| Compound | Space group | Theory | Result |
|---|---|---|---|
| CdHgTl2Cl2 | P-4m2 | DFT-r2SCAN | cell volume V (6 atoms) 178.0 Å³ |
| PdNiP | No. 189 | DFT-r2SCAN | cell volume V (9 atoms) 112.3 Å³ |
| TaAsO | No. 14 | DFT-r2SCAN | cell volume V 186.1 Å³; number of formula units Z 4; volume per atom 15.51 Å³ |
| Ba2CdH6 | No. 225 | PET-OMAD-S (machine-learned potential) | cell volume V (Z = 4) 517.1 Å³ |
| Fe2PdNi5 | No. 55 | DFT-PBEsol | cell volume V (16 atoms) 179.4 Å³ |
| Zr3Ga5 | Cmcm | DFT-r2SCAN | cell volume V (Z = 4) 567.4 Å³ |
| Sc3HfGa2C2 | No. 156 | LAK | cell volume V (8 atoms) 139.2 Å³ |
| Ba2NiZn | No. 160 | r2SCAN+rVV10 | cell volume V (hexagonal axes, Z = 3) 416.9 Å³ |
| Pt2NiPdAu2Ga2 | No. 99 | PET-OMat-S (machine-learned potential) | cell volume V 121.9 Å³; number of atoms in the cell 8 |
| Cr5Te8 | No. 10 | DFT-r2SCAN | cell volume V (Z = 1) 345.7 Å³; volume per atom 26.59 Å³ |
| BaLaCuTe2Se | No. 63 | r2SCAN+rVV10 | cell volume V 736.3 Å³; number of atoms in the cell 24 |
| CaY3Pt4Mg2 | C2 | PET-OMAD-S (machine-learned potential) | cell volume V (Z = 2) 421.0 Å³; volume per atom 21.05 Å³ |
| Hf3Ti2TaN6 | No. 12 | DFT-r2SCAN | cell volume V 258.3 Å³; number of formula units Z 2; volume per atom 10.76 Å³ |
| Ba4WO7 | P21/c | DFT-HSE06 | cell volume V 834.2 Å³; number of atoms in the cell 48; volume per atom 17.38 Å³ |
| ScMgPd2 | No. 123 | DFT-r2SCAN | cell volume V 67.48 Å³; number of formula units Z 1 |
| Sn4SiGe3 | Cm | PET-OMat-S (machine-learned potential) | cell volume V 470.7 Å³; number of atoms in the cell 16 |